DFT results

At the DFT-r2SCAN level, the niobium vanadium sulfide NbV<sub>2</sub>S in Cmcm shows a DOS at E<sub>F</sub> of 0.88 per eV per atom.
At the r2SCAN+U level, the gadolinium nickel oxide GdNi<sub>7</sub>O<sub>12</sub> in Im-3 shows a DOS at E<sub>F</sub> of 0.16 per eV per atom.
At the r2SCAN+rVV10 level, Ca<sub>2</sub>BN in C2/m shows a DOS at E<sub>F</sub> of 0.29 per eV per atom.
According to DFT-r2SCAN, intermetallic Sc<sub>3</sub>IrGa<sub>2</sub>Al<sub>3</sub> in P-62m has a DOS at E<sub>F</sub> of 0.32 per eV per atom.
According to DFT-r2SCAN, PuB<sub>2</sub> (plutonium diboride) in P6/mmm has a DOS at E<sub>F</sub> of 0.76 per eV per atom.
According to DFT-r2SCAN, LaAl<sub>2</sub> (lanthanum dialuminide) in P6/mmm has a DOS at E<sub>F</sub> of 0.52 per eV per atom.
According to DFT-r2SCAN, Hf3Ga in Cmcm has a DOS at E<sub>F</sub> of 0.96 per eV per atom.
According to DFT-r2SCAN, Ba4AgAu3 in Pm has a DOS at E<sub>F</sub> of 0.64 per eV per atom.
At the DFT-r2SCAN level, La2Cu3Sn6 in Cmcm shows a DOS at E<sub>F</sub> of 0.30 per eV per atom.
According to DFT-r2SCAN, Pd8GeSb2 in Immm has a DOS at E<sub>F</sub> of 0.32 per eV per atom.
According to DFT-r2SCAN, the cesium platinum oxide Cs<sub>2</sub>Pt<sub>3</sub>O<sub>8</sub> in C2/m has a DOS at E<sub>F</sub> of 0.099 per eV per atom.
At the DFT-r2SCAN level, Sr3PdIn2 in Pnma shows a DOS at E<sub>F</sub> of 0.76 per eV per atom.
At the DFT-r2SCAN level, intermetallic ScZr<sub>2</sub>Ni<sub>3</sub> in P4/mmm shows a DOS at E<sub>F</sub> of 0.95 per eV per atom.
According to r2SCAN+rVV10, La4SbP2Se in P2/m has a DOS at E<sub>F</sub> of 0.28 per eV per atom.
According to DFT-r2SCAN, intermetallic TiCrPt<sub>6</sub> in P4/mmm has a DOS at E<sub>F</sub> of 0.83 per eV per atom.
At the DFT-r2SCAN level, intermetallic MgAu<sub>3</sub>In in Cm shows a DOS at E<sub>F</sub> of 0.23 per eV per atom.
According to DFT-r2SCAN, intermetallic ErCuPb in P6<sub>3</sub>mc has a DOS at E<sub>F</sub> of 0.12 per eV per atom.
According to DFT-r2SCAN, intermetallic FePd<sub>4</sub> in I4/m has a DOS at E<sub>F</sub> of 0.82 per eV per atom.
According to DFT-r2SCAN, intermetallic YAu<sub>2</sub>Ga<sub>3</sub> in C2/m has a DOS at E<sub>F</sub> of 0.35 per eV per atom.
According to DFT-r2SCAN, Ni<sub>2</sub>B (dinickel boride) in C2/m has a DOS at E<sub>F</sub> of 0.43 per eV per atom.
At the DFT-r2SCAN level, intermetallic PtAu<sub>5</sub> in Cmmm shows a DOS at E<sub>F</sub> of 0.34 per eV per atom.
At the DFT-r2SCAN level, the calcium zinc gallium germanide Ca<sub>3</sub>ZnGa<sub>3</sub>Ge<sub>2</sub> in P-62m shows a DOS at E<sub>F</sub> of 0.28 per eV per atom.
According to DFT-r2SCAN, intermetallic HfCu<sub>4</sub>In in F-43m has a DOS at E<sub>F</sub> of 0.50 per eV per atom.
According to DFT-r2SCAN, intermetallic Y<sub>3</sub>In in P6<sub>3</sub>/mmc has a DOS at E<sub>F</sub> of 0.76 per eV per atom.